Task: estimate the r2SCAN result for orthorhombic NaNpO₄ (Cmmm).
Answer: conduction-band effective mass 7.40 m0

Q: What does r2SCAN give for La6IrAg2 (P21/c)?
A: The La-5d N(EF) per eV per La atom is 1.16, the La-4f N(EF) per eV per La atom is 0.12, the Ir-5d N(EF) per eV per Ir atom is 0.18 and the Ag-4d N(EF) per eV per Ag atom is 0.046.

Task: estimate the r2SCAN result for tetragonal Ni₃Pt₄Ti (I4/mmm).
Answer: absolute local spin moment on Pt including SOC 0.18 μB and net μ_spin (SOC) 2.74 μB per formula unit

Task: estimate the r2SCAN result for trigonal ordered Ga₁.₇₅Al₀.₂₅NP (P3m1).
Answer: formation energy -0.35 eV per atom

Task: estimate the r²SCAN+rVV10 shifted to the HSE06 gap result for monoclinic AuBaLiS₂ (P2/c).
Answer: RI (long-wavelength limit) 2.34, optical dielectric constant 5.45, n(589 nm) 2.48, Δn (long-wavelength limit) 0.203, Δn at 589 nm 0.252 and Abbe value 12

Q: What does r²SCAN+rVV10 give for t-HfO₂(001)/AgCuS(010)?
A: The interface separation energy is 0.56 J m-2, the minimum distance across the interface d_min is 2.37 angstrom and the interface dipole potential step ΔV is 0.10 eV.

Task: estimate the r2SCAN result for VNi3 (Pmmn).
Answer: compression modulus 240 GPa

Q: What does mTASK give for orthorhombic Al₂N₃Sc (Imm2)?
A: The reciprocal of the direction-averaged inverse hole effective mass is 2.110 m0.